formula & symmetry & method & result \\
\hline
Sn$_{2}$Ru & I4/mcm, tetragonal & r2SCAN+SOC & cell volume V (Z = 4) 234.8 Å³ \\
Fr2Ga2Sb2O & C2/m & r2SCANh & unit cell volume (Z = 2) 446.5 Å³ \\
PtTe & P$\bar{6}$m2, hexagonal & PBE & volume of the conventional unit cell (2 atoms) 46.86 Å³ \\
Ag$_{4}$CuCd & C2/m, monoclinic & HISS & unit cell volume (12 atoms) 207.0 Å³; volume per atom 17.25 Å³ \\
PrEuTiO4 & Pca21 & r2SCAN+U & unit cell volume (28 atoms) 404.6 Å³ \\
Zn$_{6}$PtPd & P4/mmm, tetragonal & r²SCAN & conventional cell volume (Z = 1) 111.3 Å³ \\
NiCo$_{3}$Rh$_{2}$Ti$_{2}$ & Fmmm, orthorhombic & PBEsol & volume of the unit cell (Z = 4) 383.4 Å³; volume per atom 11.98 Å³ \\
Al$_{2}$Er$_{3}$ & P4$_{2}$/mnm, tetragonal & r²SCAN & cell volume V (20 atoms) 496.8 Å³; volume per atom 24.84 Å³ \\
SrAg3 & Pmmn & HSE06 & conventional cell volume 201.1 Å³; number of atoms in the cell 8; volume per atom 25.14 Å³ \\
L12 FePt3 & Pm-3m & LAK & unit cell volume (Z = 1) 61.60 Å³ \\
TiNbZn & P4/nmm & r²SCAN & cell volume V 98.82 Å³; number of formula units Z 2; volume per atom 16.47 Å³ \\
AlTlZnS$_{4}$ & I$\bar{4}$, tetragonal & PBEsol & unit cell volume 310.1 Å³; number of atoms in the cell 14; volume per atom 22.15 Å³ \\
AlGa$_{4}$InNP$_{5}$ & Cm, monoclinic & r²SCAN & unit cell volume (Z = 2) 465.9 Å³ \\
Ga$_{3}$ZnPd$_{4}$Sr$_{2}$ & P$\bar{4}$m2, tetragonal & r²SCAN & cell volume V 198.6 Å³; number of formula units Z 1 \\
Ta$_{7}$ThNiLa$_{7}$O$_{32}$ & P1, triclinic & r2SCANh & cell volume V (Z = 1) 639.4 Å³ \\
VFeO$_{3}$ & R3c, rhombohedral & r²SCAN & unit cell volume (hexagonal axes, Z = 6) 299.9 Å³ \\
WBaO$_{4}$ & Cmcm, orthorhombic & PBEsol & conventional cell volume (Z = 4) 336.3 Å³ \\
V$_{2}$BiGaO$_{8}$ & P$\bar{1}$, triclinic & PBEsol & unit cell volume 275.0 Å³; number of formula units Z 2; volume per atom 11.46 Å³ \\
stannite-type ZnCu$_{2}$GeS$_{4}$ & - & B3LYP & unit cell volume (Z = 2) 317.1 Å³ \\
BiTi$_{2}$As & R$\bar{3}$m, rhombohedral & PBEsol & volume of the conventional unit cell (hexagonal axes) 235.2 Å³; number of atoms in the cell 12; volume per atom 19.60 Å³ \\
Al2GaP2As & I4mm & r²SCAN & conventional cell volume 203.9 Å³; number of formula units Z 2 \\
CuSrAs & P6$_{3}$/mmc, hexagonal & PBEsol+D3(BJ) & volume of the unit cell (6 atoms) 124.3 Å³; volume per atom 20.71 Å³ \\
V$_{7}$LiO$_{12}$ & C2/m, monoclinic & PBE+U & unit cell volume (40 atoms) 424.8 Å³ \\
Al$_{3}$CuAg$_{2}$ & Cmmm, orthorhombic & PET-OMat-S (machine-learned potential) & volume of the unit cell 189.0 Å³; number of formula units Z 2 \\